Crystal & Symmetry & System & expt. & Functional & Remark & Result \\
\hline
CoAsTe & Pmn2$_{1}$, orthorhombic & - & - & r²SCAN & - & lowest optical phonon frequency at Γ (imaginary shown as negative) 120.5 cm⁻¹; directionally averaged linear coefficient of thermal expansion (CTE) at room temperature 8.881 ×10⁻⁶ K⁻¹; thermodynamic Grüneisen parameter γ$_{th}$ at room temperature 1.448; molar heat capacity at constant pressure and 300 K 70.71 J/(mol K); third-law entropy at 298.15 K 89.16 J/(mol K) \\
Al$_{4}$GeS$_{7}$ & Pmn2$_{1}$, orthorhombic & - & - & r²SCAN & - & S$_{vib}$(50 K) 40 J/(mol K); S$_{vib}$(100 K) 108 J/(mol K); S$_{vib}$(200 K) 230 J/(mol K); S$_{vib}$(298 K) 325 J/(mol K); S$_{vib}$(600 K) 517 J/(mol K); S$_{vib}$(1000 K) 666 J/(mol K) \\
LiSr2(CN2)I3 & Fd-3m & - & - & r²SCAN & - & Cv (T = 50 K) 86.4 J/(mol K); Cv (T = 100 K) 138.6 J/(mol K); Cv (T = 200 K) 176.4 J/(mol K); Cv (T = 298 K) 190.8 J/(mol K); Cv (T = 600 K) 207.9 J/(mol K); Cv (T = 1000 K) 216.0 J/(mol K) \\
D019 MoCo3 & P63/mmc & - & - & r²SCAN & - & S$_{vib}$(50 K) 4.0 J/(mol K); S$_{vib}$(100 K) 24.8 J/(mol K); S$_{vib}$(200 K) 71.6 J/(mol K); S$_{vib}$(298 K) 106.8 J/(mol K); S$_{vib}$(600 K) 173.2 J/(mol K); S$_{vib}$(1000 K) 223.2 J/(mol K) \\
Ni$_{3}$Al with palladium occupying 2 out of 15 nickel sites and lead occupying 2 out of 5 aluminum sites & - & - & - & r²SCAN & it fails the test of stability & volume change relative to the constituent elements -9.82 %; heat of formation -0.183 eV/atom; energy relative to competing phases 0.12 eV/atom \\
Cu$_{2}$LaNaAs$_{2}$ & P$\bar{3}$m1, trigonal & - & - & r²SCAN & - & energy above the convex hull 1 meV/atom; atomization energy per atom 3.89 eV atom⁻¹; DOS at E$_{F}$ 0.10 per eV per atom; bare electronic specific heat coefficient γ 1.38 mJ/(mol K²); ρ 5.91 g/cm^3 \\
Cu$_{4}$Pd$_{5}$ & I4/mmm, tetragonal & - & - & PBEsol+DMFT & - & Sommerfeld coefficient 10.287 mJ/(mol K²) \\
PtCoSc$_{2}$ & Fm$\bar{3}$m, cubic & - & - & r²SCAN & - & energy above the convex hull 0.0 meV/atom; atomization energy per atom 5.47 eV atom⁻¹; DOS at E$_{F}$ 0.31 per eV per atom; bare electronic specific heat coefficient γ 2.92 mJ/(mol K²); ρ 8.49 g/cm^3; formation energy per atom including spin-orbit coupling -0.853 eV atom⁻¹ \\
Cu$_{5}$Co$_{4}$ & I4/mmm, tetragonal & - & - & PBEsol+DMFT & - & Sommerfeld coefficient 173.07 mJ/(mol K²) \\
pyrite-type NiS$_{2}$ & Pa$\bar{3}$, cubic & - & - & PBEsol+DMFT & - & Sommerfeld coefficient 7.563 mJ/(mol K²) \\
Ni$_{2}$B & I4/mcm, tetragonal & 6 GPa & - & PBEsol+DMFT & - & Sommerfeld coefficient 5.373 mJ/(mol K²) \\
Os$_{4}$MnV$_{5}$ & P4/mmm, tetragonal & - & - & PBEsol+DMFT & - & Sommerfeld coefficient 33.18 mJ/(mol K²) \\
CoIr$_{4}$ & - & slab model of the (0001) surface, slab thickness ca. 11 Å, Miller indices {111} in the underlying cubic lattice, Rh substitution at the outermost Ir positions & - & PBEsol+DMFT & - & Sommerfeld coefficient 37.610 mJ/(mol K²) \\
Rh$_{4}$La$_{2}$As$_{3}$P & P$\bar{4}$m2, tetragonal & - & - & r²SCAN & - & energy above the convex hull 43 meV/atom; atomization energy per atom 5.27 eV atom⁻¹; DOS at E$_{F}$ 0.54 per eV per atom; bare electronic specific heat coefficient γ 12.8 mJ/(mol K²); ρ 8.60 g/cm^3 \\
Ca2AuTe & Cmcm & - & - & r2SCAN+rVV10 & - & energy above the convex hull 92 meV/atom; atomization energy per atom 3.96 eV atom⁻¹; DOS at E$_{F}$ 0.41 per eV per atom; bare electronic specific heat coefficient γ 3.84 mJ/(mol K²); ρ 5.86 g/cm^3; formation energy per atom including spin-orbit coupling -1.276 eV atom⁻¹ \\
Mo$_{4}$W$_{4}$V$_{3}$ & C2/m, monoclinic & - & - & r²SCAN & - & energy above the convex hull 16 meV/atom; atomization energy per atom 6.31 eV atom⁻¹; DOS at E$_{F}$ 0.44 per eV per atom; bare electronic specific heat coefficient γ 11.3 mJ/(mol K²); ρ 12.74 g/cm^3; formation energy per atom including spin-orbit coupling -0.084 eV atom⁻¹ \\
SnPd$_{6}$Ca$_{2}$ & C2/m, monoclinic & - & - & r²SCAN & - & energy above the convex hull 38 meV/atom; atomization energy per atom 4.19 eV atom⁻¹; DOS at E$_{F}$ 0.28 per eV per atom; bare electronic specific heat coefficient γ 5.94 mJ/(mol K²); ρ 8.10 g/cm^3; formation energy per atom including spin-orbit coupling -0.626 eV atom⁻¹ \\
Pd$_{2}$LaAs$_{2}$ & P4/nmm, tetragonal & - & Pd2LaAs2 (ThCr2Si2 type, collapsed tetragonal, I4/mmm): Sommerfeld coefficient = 5.55 mJ/(mol K²) (specific heat) & r²SCAN & - & energy above the convex hull 0.0 meV/atom; atomization energy per atom 4.59 eV atom⁻¹; DOS at E$_{F}$ 0.32 per eV per atom; bare electronic specific heat coefficient γ 3.75 mJ/(mol K²); ρ 8.45 g/cm^3 \\
amorphous Si$_{35}$B$_{6.7}$O$_{15.2}$N$_{43.2}$ & - & - & - & r2SCAN+rVV10 & a learned potential made the glass & vibrational entropy at 300 K 1.24 k_B per atom; zero-point energy 114 meV/atom \\
CsLuCuTe3 & P21/m & - & - & r2SCAN+rVV10 & - & energy above the convex hull 26 meV/atom; atomization energy per atom 3.89 eV atom⁻¹; DOS at E$_{F}$ 0.40 per eV per atom; bare electronic specific heat coefficient γ 5.58 mJ/(mol K²); ρ 6.06 g/cm^3; formation energy per atom including spin-orbit coupling -1.056 eV atom⁻¹ \\
Hf7As2P2 & Imm2 & - & - & r²SCAN & - & energy above the convex hull 24 meV/atom; atomization energy per atom 6.23 eV atom⁻¹; DOS at E$_{F}$ 0.52 per eV per atom; bare electronic specific heat coefficient γ 13.6 mJ/(mol K²); ρ 11.81 g/cm^3; formation energy per atom including spin-orbit coupling -1.046 eV atom⁻¹ \\
AlZn$_{11}$Mg & C2/m, monoclinic & - & - & r²SCAN & - & energy above the convex hull 50 meV/atom; atomization energy per atom 1.65 eV atom⁻¹; DOS at E$_{F}$ 0.25 per eV per atom; bare electronic specific heat coefficient γ 7.8 mJ/(mol K²); ρ 6.48 g/cm^3 \\
Rh$_{2}$Te$_{2}$IBr & Cm, monoclinic & - & - & r2SCAN+rVV10 & - & Cv (T = 50 K) 55.8 J/(mol K); Cv (T = 100 K) 106.8 J/(mol K); Cv (T = 200 K) 136.2 J/(mol K); Cv (T = 298 K) 143.4 J/(mol K); Cv (T = 600 K) 148.2 J/(mol K); Cv (T = 1000 K) 148.8 J/(mol K) \\
Cu$_{6}$SrSi$_{2}$ & P4/mmm, tetragonal & - & - & r²SCAN & - & energy above the convex hull 42 meV/atom; atomization energy per atom 4.01 eV atom⁻¹; DOS at E$_{F}$ 0.29 per eV per atom; bare electronic specific heat coefficient γ 6.12 mJ/(mol K²); ρ 6.58 g/cm^3 \\